Simulation summary

AsCTi2 (R-3m)
functional: PBEsol
unit cell volume (hexagonal axes): 157.1 Å³
number of formula units Z: 3

BaAgGa3 (Fmm2)
functional: r²SCAN
volume of the conventional unit cell: 459.1 Å³
number of formula units Z: 4

Ga2NP (P3m1)
functional: PET-OMat-S (machine-learned potential)
cell volume: 64.49 Å³
number of atoms in the cell: 4

MgCr2Ge4O12 (C2)
functional: r2SCAN+U
volume of the unit cell: 447.3 Å³
number of atoms in the cell: 38
volume per atom: 11.77 Å³